When orthorhombic AuRhTa (Imm2) is calculated with r2SCAN meta-GGA, the density of states at the Fermi level with spin-orbit coupling is 0.40 per eV per atom.

When monoclinic BiAs₂ (C2/m) is calculated with r2SCAN+rVV10, the density of states at the Fermi level with spin-orbit coupling is 0.03 per eV per atom.

We ran r2SCAN+rVV10 on rhombohedral Np₃PaK₄S₈ (R3̄m) and found that its density of states at the Fermi level with spin-orbit coupling is 0.45 per eV per atom.

We ran r2SCAN+rVV10 on monoclinic CuRb₂Fr₂O₂ (C2/m) and found that its density of states at the Fermi level with spin-orbit coupling is 0.20 per eV per atom.

We ran r2SCAN meta-GGA on monoclinic Pt₂CoY₆ (P2₁/c) and found that its density of states at the Fermi level with spin-orbit coupling is 0.78 per eV per atom and its SOC-corrected cohesive energy is 5.00 eV atom⁻¹.

We ran r2SCAN meta-GGA on tetragonal Sn₃GaNi₄Ca₂ (P4̄m2) and found that its density of states at the Fermi level with spin-orbit coupling is 0.57 per eV per atom.

When Ba6RhS2I3 (C2/m) is calculated with r2SCAN+rVV10, the density of states at the Fermi level with spin-orbit coupling is 0.43 per eV per atom.

We ran r2SCAN meta-GGA on orthorhombic AlGaIrCa (Cmc2₁) and found that its density of states at the Fermi level with spin-orbit coupling is 0.45 per eV per atom.